First-principles data

| compound | symmetry | case | functional | remark | result |
|---|---|---|---|---|---|
| SrCa3Au | Pm-3m | - | r²SCAN | - | reflectance at 450 nm 49 %; reflectance at 550 nm 63 %; reflectance at 633 nm 66 %; reflectance at 650 nm 66 % |
| La2MgNiO6 | R-3 | - | the RPA on the bulk modulus (on r²SCAN's orbitals) | - | B0 (RPA) 167.8 GPa |
| SnB2VO6 | R-3 | - | MACE-MPA-0 (machine-learned potential) | doubtful: this method may have relaxed the cell to another structure than the given one | cell volume per atom 10.3 A^3/atom |
| WSrBa2O6 | No. 225 | lattice parameters set to Ba2CaWO6 values | G0W0+BSE | - | exciton binding energy (lowest direct state) 0.808 eV; RI at 589 nm (incl. excitons) 2.186 |
| WTaTlO6 | No. 46 | - | r²SCAN | - | minimum W–O interatomic distance 1.76 Å; minimum Ta–O interatomic distance 1.93 Å; minimum Tl–O interatomic distance 2.77 Å |
| Ga2AsSb(001) contacted by La2Ni3 | - | - | r²SCAN | - | specific interfacial energy -1.87 J/m² |
| Pt3Tm | No. 221 | - | r²SCAN | - | density of states at the Fermi energy 0.72 per eV per atom |
| CrBaCsH6 | No. 156 | - | r²SCAN | - | conduction-band effective mass parallel to the ab plane 1.5 m_0; electron effective mass me* along the c direction 1.2 m_0 |
| RuHfK2O6 | No. 225 | - | TPSS | doubtful: the cells may be in different spin or electronic states, so their differences needn't come from the stated change | density of electronic states g(E) within roughly 0.2 eV on either side of the Fermi level 0.452 states/eV per atom |
| K2YCrSe4 | P2/m | - | r²SCAN+rVV10 | - | net magnetization 0.00 μB/atom |
| RuTeSe | P213 | - | r²SCAN | - | compression modulus 131 GPa |
| glassy Cu10Ta19Zr71 | - | - | r²SCAN | a learned potential made the glass; some cells are partly ordered | harmonic heat capacity at 500 K 0.233 J/g·K; harmonic heat capacity at 600 K 0.234 J/g·K |